Task: estimate the r²SCAN result for MnNi12Si3 (P4/mmm).
Answer: bulk modulus 223 GPa

Task: estimate the r²SCAN+SOC result for Ag2CdSiO4 (I-4) (remark: The undoped crystal's own electrons and holes change the coefficient by 10 μV/K or more up to 10¹⁸ per cm³ at 300 K, up to 10¹⁹ at 600 K and up to 10²⁰ at 900 K, and the second set's often at heavier doping and lower temperature too. Those values, of which some even have their sign reversed, hang on the gap, and on giving electrons and holes the same relaxation time. r2SCAN usually makes a gap too narrow. HSE06 gives these bands a gap of 1.24 eV).
Answer: undoped conductivity over relaxation time (a, 300 K) 0.015 ×10¹⁸ per Ω m s, undoped conductivity over relaxation time (a, 600 K) 0.41 ×10¹⁸ per Ω m s, undoped conductivity over relaxation time (a, 900 K) 1.6 ×10¹⁸ per Ω m s, undoped conductivity over relaxation time (c, 300 K) 0.012 ×10¹⁸ per Ω m s, undoped conductivity over relaxation time (c, 600 K) 0.34 ×10¹⁸ per Ω m s and undoped conductivity over relaxation time (c, 900 K) 1.3 ×10¹⁸ per Ω m s

Task: estimate the r²SCAN result for Ca3Zn4Zr (P4/mmm).
Answer: width of hyperbolic range 0.00 eV and mean interband ε2 from 800 to 2500 nm 33

Task: estimate the r²SCAN+SOC result for CB electrons in CuLaO8W2 (P-1) (remark: The undoped crystal's own electrons and holes change the coefficient by 10 μV/K or more up to 10¹⁸ per cm³ at 900 K, and the second set's often at heavier doping and lower temperature too. Those values hang on the gap, and on giving electrons and holes the same relaxation time. r2SCAN usually makes a gap too narrow. HSE06 gives these bands a gap of 2.64 eV).
Answer: Seebeck coefficient at 300 K (doping 1e+18 per cm³) -704 μV/K, Seebeck coefficient at 300 K (doping 1e+19 per cm³) -506 μV/K, Seebeck coefficient at 300 K (doping 1e+20 per cm³) -308 μV/K and Seebeck coefficient at 300 K (doping 1e+21 per cm³) -113 μV/K

Q: What does SG4 give for BaIrK2O5 (Immm) (+0.5% equibiaxial strain in (001))?
A: The density of states within about 0.2 eV of the Fermi level is 0.733 states/eV per atom, the energy relative to the unstrained cell is 0.434 meV/atom and the mean in-plane stress, positive in tension is 1.099 GPa.

Task: estimate the r²SCAN+rVV10 result for single-layer HfS2 contacted by Cd (10-10).
Answer: change of vacuum level on adding the sheet 0.902 eV

Task: estimate the r²SCAN result for IS8Si2Tb3 (C2/c).
Answer: rms displacement at 298 K (S, a) 0.101 Å, rms displacement at 298 K (S, b) 0.101 Å, rms displacement at 298 K (S, c) 0.099 Å, rms displacement at 298 K (I, a) 0.117 Å, rms displacement at 298 K (I, b) 0.095 Å and rms displacement at 298 K (I, c) 0.169 Å

Task: estimate the r²SCAN result for Y2ZnSnGe (Pmmn).
Answer: elastic constant (C44) 37.8 GPa, elastic constant (C55) 46.3 GPa and elastic constant (C66) 52.7 GPa

Q: What does r²SCAN+U give for melilite-type Ba2MnO7Si2?
A: The electrons per atom (filled shells, Ba 5p) is 5.9, the band centre from the valence band top (filled shells, Ba 5p) is -11.34 eV, the electrons per atom (filled shells, Mn 3d) is 5.2, the band centre from the valence band top (filled shells, Mn 3d) is -2.07 eV, the electrons per atom (filled shells, Si 3p) is 0.9 and the band centre from the valence band top (filled shells, Si 3p) is -4.87 eV.

Task: estimate the r²SCAN+rVV10 with HSE06 band edges result for Pbcn W2C (101) on C2/c Y2SiO5 (10-1) (remark: this method failed a lab check: a barrier's change between two metals on one substrate).
Answer: electron barrier 2.06 eV and hole barrier 4.50 eV

Q: What does MACE-MPA-0 (machine-learned potential) give for Ba4O3 (P-43m)?
A: The longitudinal speed of sound in a polycrystal is 2.852 km/s, the transverse speed of sound in a polycrystal is 1.463 km/s and the elastic Debye temperature is 152.3 K.

Q: What does r²SCAN give for VRhSn (F-43m) (remark: signs depend on the cell's orientation)?
A: The second-harmonic coefficient (d14) is 327 pm/V.

Q: What does r²SCAN give for Mn2SbSc6 (Immm)?
A: The electrons per atom (filled shells, Sc 3d) is 1.9, the band centre from the Fermi level (filled shells, Sc 3d) is -1.22 eV, the electrons per atom (filled shells, Mn 3d) is 5.7, the band centre from the Fermi level (filled shells, Mn 3d) is -2.64 eV, the electrons per atom (filled shells, Sb 5s) is 1.6 and the band centre from the Fermi level (filled shells, Sb 5s) is -10.16 eV.

Task: estimate the r²SCAN result for SbTi6Zn (Pm-3).
Answer: electrons per atom (filled shells, Ti 3d) 3.0, band centre from the Fermi level (filled shells, Ti 3d) -1.25 eV, electrons per atom (filled shells, Zn 3d) 9.9, band centre from the Fermi level (filled shells, Zn 3d) -7.00 eV, electrons per atom (filled shells, Sb 5s) 1.5 and band centre from the Fermi level (filled shells, Sb 5s) -10.78 eV

Task: estimate the r²SCAN result for Tl_Te[0] (site 2 of 4) in SnTe5Tl2 (Fmmm) (32-atom supercell, referenced to the pure elements) (remark: doubtful).
Answer: defect formation energy 0.06 eV

Q: What does r²SCAN+rVV10 give for Se2TlTm (R-3m) (at 600 kelvin)?
A: The cubic forces at classical thermal displacements percent of harmonic is 29, the four phonon percent of heat carrying phonons scattering is 31 and the tunnelling percent of conductivity is 14.

Task: estimate the r²SCAN result for Ba12Cl5F19 (P-62m) (remark: signs depend on the cell's orientation).
Answer: second-harmonic coefficient (d11) 0.13 pm/V

Q: What does r²SCAN give for BYNO (C2/m)?
A: The energy above hull is 0.0 meV/atom, the cohesive energy is 6.56 eV/atom and the density is 6.08 g/cm³.
In the lab, Ba2YNbO6 (Fm-3m) shows a density of 6.11 g/cm³.

Q: What does WC give for BeZn3Te4 (I-42m) (-1% biaxial strain in the (001) plane)?
A: The volume is 26.0 Å³/atom.

Q: What does r²SCAN+SOC give for Ag3P7Si (P2_1/m)?
A: The r2SCAN gap with the coupling is 0.59 eV.

Q: What does r²SCAN give for IrO12Sc6 (R-3)?
A: The energy above hull is 4 meV/atom, the cohesive energy is 6.63 eV/atom, the density is 5.06 g/cm³ and the formation energy with spin-orbit coupling is -3.198 eV/atom.

Q: What does PBEsol give for Ni3Rh2 (Immm)?
A: The lowest optical phonon at the zone centre (negative if imaginary) is 109.1 cm⁻¹.

Q: What does r²SCAN+rVV10 give for 2H-chromium disulfide?
A: The electron density of states mass is 12 m_e, the effective density of conduction states at 300 K is 1.1e+21 per cm³, the distance to the next conduction band of its spin is 0.00 eV, the hole mass is 4.7 m_e, the hole density of states mass is 7.2 m_e and the effective density of valence states at 300 K is 4.8e+20 per cm³.

Task: estimate the r²SCAN+rVV10 result for Se0.36Sb0.34Te0.3 glass (remark: a learned potential made the glass).
Answer: density 5.474 g/cm³, Young's modulus 18.858 GPa, mean bond length 2.738 Å and formation energy -0.092 eV/atom